Calculated properties

- Pd₃Lu₃SbAs₂ in P6̄2m, no. 189: PBEsol, quasi-harmonic to first order average linear thermal expansion coefficient at 300 K (PBEsol) 12.9 10⁻⁶/K, PBEsol mean coefficient of linear thermal expansion (CLTE) between 300 and 1000 K 13.2 10⁻⁶/K, average Grüneisen parameter at 300 K (PBEsol) 2.14, isochoric thermal pressure coefficient at 300 K calculated with the PBEsol functional 4.59 MPa/K
- AuScY in Pnma, no. 62: PBEsol, quasi-harmonic to first order average linear thermal expansion coefficient at 300 K (PBEsol) 10.6 10⁻⁶/K, PBEsol mean coefficient of linear thermal expansion (CLTE) between 300 and 1000 K 10.9 10⁻⁶/K, average Grüneisen parameter at 300 K (PBEsol) 1.45, isochoric thermal pressure coefficient at 300 K calculated with the PBEsol functional 2.57 MPa/K
- Cd₂Au₄Sr in I4/mmm, no. 139: PBEsol, quasi-harmonic to first order average linear thermal expansion coefficient at 300 K (PBEsol) 19.0 10⁻⁶/K, average Grüneisen parameter at 300 K (PBEsol) 2.64, isochoric thermal pressure coefficient at 300 K calculated with the PBEsol functional 5.29 MPa/K
- OsRe₃ScSi₂ in Amm2, no. 38: PBEsol, quasi-harmonic to first order average linear thermal expansion coefficient at 300 K (PBEsol) 5.6 10⁻⁶/K, PBEsol mean coefficient of linear thermal expansion (CLTE) between 300 and 1000 K 6.0 10⁻⁶/K, average Grüneisen parameter at 300 K (PBEsol) 1.76, isochoric thermal pressure coefficient at 300 K calculated with the PBEsol functional 4.35 MPa/K
- Fe4GaB4 in Immm: PBEsol, quasi-harmonic to first order average linear thermal expansion coefficient at 300 K (PBEsol) 8.2 10⁻⁶/K, PBEsol mean coefficient of linear thermal expansion (CLTE) between 300 and 1000 K 9.8 10⁻⁶/K, average Grüneisen parameter at 300 K (PBEsol) 1.58, isochoric thermal pressure coefficient at 300 K calculated with the PBEsol functional 5.93 MPa/K
- Ga₇Pt₃ in Im3̄m, no. 229: PBEsol, quasi-harmonic to first order average linear thermal expansion coefficient at 300 K (PBEsol) 10.7 10⁻⁶/K, PBEsol mean coefficient of linear thermal expansion (CLTE) between 300 and 1000 K 11.1 10⁻⁶/K, average Grüneisen parameter at 300 K (PBEsol) 1.71, isochoric thermal pressure coefficient at 300 K calculated with the PBEsol functional 4.06 MPa/K
- Hf6Zr2N in P-3m1: PBEsol, quasi-harmonic to first order average linear thermal expansion coefficient at 300 K (PBEsol) 6.4 10⁻⁶/K, PBEsol mean coefficient of linear thermal expansion (CLTE) between 300 and 1000 K 6.8 10⁻⁶/K, average Grüneisen parameter at 300 K (PBEsol) 1.18
- Cu₃Nd₄Sb₄As₄ in P4̄2m, no. 111: PBEsol, quasi-harmonic to first order average linear thermal expansion coefficient at 300 K (PBEsol) 12.9 10⁻⁶/K, PBEsol mean coefficient of linear thermal expansion (CLTE) between 300 and 1000 K 13.2 10⁻⁶/K, average Grüneisen parameter at 300 K (PBEsol) 1.69, isochoric thermal pressure coefficient at 300 K calculated with the PBEsol functional 3.04 MPa/K